Simulation summary

Crystal & Space group & Case & Method & CBM depth below vacuum [eV] \\
\hline
BaCoO3 & Cmcm & (010) surface, 9.6 Å film & r2SCAN+rVV10 & 3.31 \\